Calculated properties

In5Se5Cl [P21/m]; G0W0 with spin-orbit coupling; theoretical energy band gap: 1.62 eV
γ-BiB3O6 [P21/c], interstitial B, in the growth that favours it most; r2SCAN with HSE06 band edges (remark: further charges may be stable); formation energy at the VBM for charge state +3: -5.03 eV